Computed values

Task: estimate the r2SCAN+rVV10 result for Bi4As2Se3 (P-3m1).
Answer: volume of the unit cell 258.2 Å³, number of formula units Z 1 and volume per atom 28.69 Å³

Task: estimate the r2SCAN+D3(BJ)-ATM result for Y2ScInN4 (C2/m).
Answer: volume of the unit cell (16 atoms) 211.5 Å³ and volume per atom 13.22 Å³

Q: What does rev-vdW-DF2 give for vacancy-ordered double perovskite Cs2PtCl6 (Fm-3m)?
A: The volume of the unit cell is 1074 Å³ and the number of atoms in the cell is 36.

Task: estimate the r²SCAN result for La2NiAgZn (P21/m).
Answer: volume of the unit cell 235.5 Å³ and number of atoms in the cell 10

Task: estimate the r²SCAN result for Sc$_4$SbTe$_4$ (C2/m).
Answer: volume of the unit cell (Z = 2) 504.4 Å³ and volume per atom 28.02 Å³

Q: What does GGA-PBEsol give for NbLi7 (Fm-3m)?
A: The volume of the unit cell (Z = 4) is 576.9 Å³.

Q: What does MACE-MPA-0 (machine-learned potential) give for ε-Ti$_2$N?
A: The volume of the unit cell is 73.85 Å³, the number of atoms in the cell is 6 and the volume per atom is 12.31 Å³.

Q: What does r²SCAN give for La$_2$PdGa$_4$Al$_3$ (P-4m2)?
A: The volume of the unit cell (10 atoms) is 201.3 Å³.

Q: What does SOGGA give for MnGa$_2$Al$_6$ (P-6)?
A: The volume of the unit cell is 139.5 Å³ and the number of formula units Z is 1.

Task: estimate the GGA-PBEsol result for YInAl$_2$N$_4$ (I-4).
Answer: volume of the unit cell 210.6 Å³, number of formula units Z 2 and volume per atom 13.16 Å³

Q: What does r2SCAN+rVV10 give for K3Al5Te8 (C2)?
A: The volume of the unit cell is 1000 Å³ and the number of atoms in the cell is 32.

Q: What does r2SCAN+rVV10 give for Na$_3$Tl$_3$AgCl$_8$ (C2/m)?
A: The volume of the unit cell is 819.9 Å³ and the number of formula units Z is 2.

Q: What does r²SCAN give for C15 YFe$_2$?
A: The volume of the unit cell is 397.2 Å³ and the number of atoms in the cell is 24.

Task: estimate the HSE result for TiNb4 (C2/m).
Answer: volume of the unit cell (Z = 2) 176.7 Å³

Q: What does r2SCAN+D4 give for alpha-Gd?
A: The volume of the unit cell is 67.06 Å³ and the number of atoms in the cell is 2.

Task: estimate the r²SCAN result for Mg$_4$Pd$_3$ (R-3).
Answer: volume of the unit cell (hexagonal axes) 686.7 Å³ and number of atoms in the cell 42

Task: estimate the r²SCAN result for Ag$_2$Au$_2$In (C2/m).
Answer: volume of the unit cell (Z = 2) 181.5 Å³

Task: estimate the r2SCAN+rVV10 result for TlCuAsCl6 (C2).
Answer: volume of the unit cell 473.4 Å³ and number of formula units Z 2

Q: What does MACE-MPA-0 (machine-learned potential) give for ZrTaMo$_2$ (Fm-3m)?
A: The volume of the unit cell (Z = 4) is 285.5 Å³ and the volume per atom is 17.85 Å³.

Q: What does r²SCAN give for Nd2Cu2O5 (Pbam)?
A: The volume of the unit cell is 215.3 Å³ and the number of atoms in the cell is 18.

Q: What does GGA-PBE give for alpha-Ge?
A: The volume of the unit cell is 191.2 Å³ and the number of atoms in the cell is 8.

Q: What does r2SCAN+rVV10 give for Nd2NiSb4 (P-4m2)?
A: The volume of the unit cell is 182.5 Å³ and the number of atoms in the cell is 7.

Task: estimate the r²SCAN result for BiPO$_4$ (Cmcm).
Answer: volume of the unit cell 320.8 Å³, number of atoms in the cell 24 and volume per atom 13.37 Å³

Task: estimate the HSE result for Sn2Zn4SSe5 (Cm).
Answer: volume of the unit cell 622.7 Å³, number of formula units Z 2 and volume per atom 25.95 Å³